Calculated properties

When orthorhombic Zr₂Ni₃Ga₅ in Cmc2₁ is calculated with r²SCAN, the energy cost of the most favourable interchange of two atoms of different species is 0.94 eV.
When Cu2GeTe3 in Imm2 is calculated with r2SCAN+rVV10, the energy cost of the most favourable interchange of two atoms of different species is 0.96 eV.